Simulation summary

[DFT-r2SCAN] Li3In3RhO8 (R-3m): effective density of valence states at 300 K = 6.9e+20 per cm³, distance to the next valence band of its spin = 0.00 eV, distance to the valence top of the other spin = 0.23 eV
[r²SCAN+rVV10] K3AcU2Te6 (#12): effective density of valence states at 300 K = 8.5e+20 per cm³, distance to the next valence band of its spin = 0.00 eV, distance to the valence top of the other spin = 1.51 eV
[r²SCAN+U] CaTiW(PO4)3 (#9): effective density of valence states at 300 K = 5.5e+20 per cm³, distance to the next valence band of its spin = 0.00 eV, distance to the valence top of the other spin = 0.97 eV
[r²SCAN+rVV10] CsCrUS4 (#2): effective density of valence states at 300 K = 4.8e+20 per cm³, distance to the next valence band of its spin = 0.01 eV, distance to the valence top of the other spin = 1.34 eV
[r²SCAN+U] NiFeO3 (#146): effective density of valence states at 300 K = 5.9e+20 per cm³, distance to the next valence band of its spin = 0.06 eV, distance to the valence top of the other spin = 0.07 eV
[r²SCAN+rVV10] Cs2CuCl4 (Pnma): effective density of valence states at 300 K = 1.8e+20 per cm³, distance to the next valence band of its spin = 0.01 eV, distance to the valence top of the other spin = 0.04 eV
[r²SCAN+U] AgMn2PaO6 (#146): effective density of valence states at 300 K = 5.5e+19 per cm³, distance to the next valence band of its spin = 0.16 eV, distance to the valence top of the other spin = 0.46 eV
[r²SCAN+rVV10] C24H26Cd2N4O10 (P-1): effective density of valence states at 300 K = 1.6e+21 per cm³, distance to the next valence band = 0.06 eV
[r²SCAN+U] Mg2CrWO6 (#14): effective density of valence states at 300 K = 4.5e+19 per cm³, distance to the next valence band of its spin = 0.10 eV, distance to the valence top of the other spin = 2.41 eV
[r²SCAN+rVV10] K2Cr2AsSe6 (#12): effective density of valence states at 300 K = 9.4e+19 per cm³, distance to the next valence band of its spin = 0.40 eV, distance to the valence top of the other spin = 0.25 eV
[DFT-r2SCAN] AgInCr4Se8 (F-43m): effective density of valence states at 300 K = 2.4e+20 per cm³, distance to the next valence band of its spin = 0.00 eV, distance to the valence top of the other spin = 0.03 eV
[DFT-r2SCAN] CuMgP4O12 (#15): effective density of valence states at 300 K = 3.4e+20 per cm³, distance to the next valence band of its spin = 0.00 eV, distance to the valence top of the other spin = 0.58 eV
[r²SCAN+U+rVV10] RbMnSn2Cl8 (#2): effective density of valence states at 300 K = 4.3e+19 per cm³, distance to the next valence band of its spin = 0.28 eV, distance to the valence top of the other spin = 0.01 eV
[r²SCAN+rVV10] EuAg2Te2 (#164): effective density of valence states at 300 K = 5.3e+19 per cm³, distance to the next valence band of its spin = 0.00 eV, distance to the valence top of the other spin = 1.13 eV
[DFT-r2SCAN] KLiRuF6 (P312): effective density of valence states at 300 K = 2.4e+21 per cm³, distance to the valence top of the other spin = 0.75 eV
[r²SCAN+U+rVV10] BaMnBr6 (#15): effective density of valence states at 300 K = 1.4e+20 per cm³, distance to the next valence band of its spin = 0.00 eV, distance to the valence top of the other spin = 0.15 eV
[r²SCAN+U+rVV10] InCrSn2Cl8 (#2): effective density of valence states at 300 K = 3.9e+20 per cm³, distance to the next valence band of its spin = 0.22 eV, distance to the valence top of the other spin = 0.01 eV
[DFT-r2SCAN] AuTc(PO4)2 (#2): effective density of valence states at 300 K = 3.1e+19 per cm³, distance to the next valence band of its spin = 0.45 eV, distance to the valence top of the other spin = 0.21 eV
[r²SCAN+rVV10] RbPb2NpCl8 (#47): effective density of valence states at 300 K = 8.9e+20 per cm³, distance to the next valence band of its spin = 0.05 eV, distance to the valence top of the other spin = 1.84 eV
[r²SCAN+U] Sr6MgW4O18 (P1): effective density of valence states at 300 K = 6.2e+20 per cm³, distance to the next valence band of its spin = 2.30 eV, distance to the valence top of the other spin = 0.29 eV
[r²SCAN+U] CrTcF6 (C2/m): effective density of valence states at 300 K = 3.1e+20 per cm³, distance to the next valence band of its spin = 2.78 eV, distance to the valence top of the other spin = 1.12 eV
[r²SCAN+U] Ag3UCl2F6 (#12): effective density of valence states at 300 K = 1e+20 per cm³, distance to the next valence band of its spin = 0.01 eV, distance to the valence top of the other spin = 0.00 eV
[r²SCAN+U] Mn3O2F4 (P-1): effective density of valence states at 300 K = 2.1e+20 per cm³, distance to the next valence band of its spin = 0.00 eV, distance to the valence top of the other spin = 1.60 eV
[r²SCAN+U] BaLuFe4O7 (P21): effective density of valence states at 300 K = 1.4e+21 per cm³, distance to the next valence band of its spin = 0.00 eV, distance to the valence top of the other spin = 0.09 eV